PET-OMAD-S (machine-learned potential) gives orthorhombic IrAgCu$_2$ (space group Pmm2) a cell volume (Z = 1) of 54.11 Å³.

GGA-PBE gives rhombohedral InAlZnO$_4$ (space group R3m) a cell volume (hexagonal axes, 21 atoms) of 243.3 Å³.

r²SCAN predicts that rhombohedral TiZn$_3$Ga$_3$ (space group R$\bar{3}$m) has a cell volume (hexagonal axes, Z = 3) of 345.7 Å³.

PET-MAD-S 1.6 (machine-learned potential) predicts that cubic potassium calcium fluoride (KCaF$_3$) (space group Pm$\bar{3}$m) has a cell volume of 85.69 Å³ and a number of atoms in the cell of 5.

r²SCAN gives B2 ruthenium monosilicide a cell volume (2 atoms) of 24.77 Å³.

PBEsol+D3(BJ) predicts that hexagonal ordered Ba$_{0.5}$Ca$_{0.5}$S (space group P6$_3$/mmc) has a cell volume of 205.6 Å³, a number of atoms in the cell of 8 and a volume per atom of 25.70 Å³.

SevenNet-l3i5+D3(BJ) (machine-learned potential) gives monoclinic ZnPbBr$_4$ (space group P2/m) a cell volume of 179.7 Å³ and a number of formula units Z of 1.

r²SCAN predicts that cubic ScNi (space group Pm$\bar{3}$m) has a cell volume of 31.27 Å³ and a number of atoms in the cell of 2.

GGA-PBEsol gives hexagonal Ti$_2$Cr$_2$AlC$_3$ (space group P6$_3$/mmc) a cell volume (Z = 2) of 167.2 Å³.

r²SCAN gives monoclinic Tl$_2$MnCr$_2$Se$_6$ (space group C2/m) a cell volume of 544.1 Å³ and a number of formula units Z of 2.

r²SCAN+rVV10 predicts that K3TlSnO2F4 (space group Aea2) has a cell volume (44 atoms) of 767.4 Å³ and a volume per atom of 17.44 Å³.

HSE06+D3 gives orthorhombic TeOBr$_2$ (space group Imm2) a cell volume of 217.8 Å³, a number of formula units Z of 2 and a volume per atom of 27.23 Å³.

MACE-MPA-0 (machine-learned potential) gives orthorhombic TaNbO$_5$ (space group Pmn2$_1$) a cell volume (Z = 2) of 202.2 Å³.

r²SCAN+rVV10 predicts that triclinic C$_{10}$H$_8$F$_3$LiN$_4$O (space group P$\bar{1}$) has a cell volume (Z = 2) of 548.1 Å³ and a volume per atom of 10.15 Å³.

GGA-PBEsol predicts that Cr6AlGe (space group Pm-3) has a cell volume of 93.28 Å³, a number of formula units Z of 1 and a volume per atom of 11.66 Å³.

r²SCAN predicts that triclinic Fe$_4$Ni$_3$ (space group P$\bar{1}$) has a cell volume of 158.2 Å³, a number of formula units Z of 2 and a volume per atom of 11.30 Å³.

PET-OMAD-S+D3(BJ) (machine-learned potential) predicts that Se2S (space group C2) (remark: doubtful: it relaxed to a cell whose proportions differ from the given one's by over 8%) has a cell volume (6 atoms) of 127.9 Å³ and a volume per atom of 21.31 Å³.

GGA-PBE predicts that monoclinic IrNi$_2$Cu$_2$Al$_5$ (space group Cm) has a cell volume (20 atoms) of 282.1 Å³.

RPBE predicts that monoclinic diboron trisulfide (remark: it relaxed far from the starting structure) has a cell volume (40 atoms) of 1336 Å³ and a volume per atom of 33.39 Å³.

LDA predicts that hexagonal barium monoxide (BaO) (space group P6$_3$/mmc) has a cell volume (4 atoms) of 93.73 Å³ and a volume per atom of 23.43 Å³.

r²SCAN gives orthorhombic Y$_2$Sn$_5$ (space group Pmmn) a cell volume of 371.7 Å³ and a number of atoms in the cell of 14.

PBE+D3 predicts that orthorhombic europium trifluoride has a cell volume (Z = 4) of 207.5 Å³ and a volume per atom of 12.97 Å³.

PET-OMAD-S (machine-learned potential) predicts that orthorhombic CsCuO$_2$ (space group Cmcm) has a cell volume of 341.3 Å³ and a number of atoms in the cell of 16.

r²SCAN gives rhombohedral MnCrS$_2$ (space group R3m) a cell volume (hexagonal axes, 48 atoms) of 996.0 Å³ and a volume per atom of 20.75 Å³.

r²SCAN+rVV10 predicts that orthorhombic Na$_2$AuP (space group Cmcm) has a cell volume (16 atoms) of 334.6 Å³.

r²SCAN predicts that Ag2ZnGeS4 (space group I-42m) has a cell volume (Z = 2) of 343.0 Å³ and a volume per atom of 21.44 Å³.

r²SCAN predicts that cubic LiCu$_2$Sn (space group Fm$\bar{3}$m) has a cell volume (16 atoms) of 233.0 Å³ and a volume per atom of 14.56 Å³.

rVV10 predicts that monoclinic ordered As$_2$Se$_{1.5}$Te$_{1.5}$ (space group Cm) has a cell volume (20 atoms) of 542.0 Å³.

GGA-PBEsol gives tetragonal Zn$_2$B$_2$SiO$_7$ (space group P$\bar{4}$2$_1$m) a cell volume (24 atoms) of 217.1 Å³ and a volume per atom of 9.044 Å³.

GGA-PBEsol predicts that hcp calcium has a cell volume of 81.57 Å³ and a number of atoms in the cell of 2.

GGA-PBEsol gives CsI2 (space group C2/m) a cell volume of 648.8 Å³, a number of formula units Z of 4 and a volume per atom of 54.07 Å³.

r²SCAN gives hexagonal MgZrCu (space group P$\bar{6}$2m) a cell volume of 163.3 Å³, a number of formula units Z of 3 and a volume per atom of 18.14 Å³.